MgHf4Rh5 (P4/mmm) by DFT-r2SCAN → E_hull 47 meV/atom, cohesion energy 6.32 eV per atom, Fermi-level density of states 0.60 per eV per atom, γ_band 14.1 mJ/(mol K²), volumetric mass density 12.35 g/cm3, formation energy with SOC -0.889 eV per atom
Ni4Ir (I4/m) by DFT-r2SCAN → Cv(50 K) 23.0 J/(mol K), Cv(100 K) 70.0 J/(mol K), Cv(200 K) 106.0 J/(mol K), Cv(298 K) 116.0 J/(mol K), Cv(600 K) 122.5 J/(mol K), Cv(1000 K) 124.0 J/(mol K)
Ca5MnPb3 (P6_3/mcm) by DFT-r2SCAN → E_hull 125 meV/atom, cohesion energy 2.95 eV per atom, Fermi-level density of states 0.32 per eV per atom, γ_band 6.75 mJ/(mol K²), volumetric mass density 5.50 g/cm3, formation energy with SOC -0.520 eV per atom
ZrCo2Ge (Immm) by PBEsol+DMFT → Sommerfeld constant 27.732 mJ/(mol K²)
Ti2CO (P4/mmm) by PBEsol+DMFT → Sommerfeld constant 5.288 mJ/(mol K²)
SrY4Te6 (Cmcm) by r2SCAN+rVV10 → E_hull 31 meV/atom, cohesion energy 4.83 eV per atom, Fermi-level density of states 0.33 per eV per atom, γ_band 8.7 mJ/(mol K²), volumetric mass density 5.71 g/cm3, formation energy with SOC -1.697 eV per atom
VMo3Se8 (P-6m2) by r2SCAN+rVV10 → Cv(50 K) 60 J/(mol K), Cv(100 K) 160 J/(mol K), Cv(200 K) 248 J/(mol K), Cv(298 K) 274 J/(mol K), Cv(600 K) 293 J/(mol K), Cv(1000 K) 296 J/(mol K)
Li6AgBr8 (Fm-3m) by DFT-r2SCAN → E_hull 21 meV/atom, cohesion energy 2.97 eV per atom, Fermi-level density of states 0.27 per eV per atom, γ_band 9.8 mJ/(mol K²), volumetric mass density 3.95 g/cm3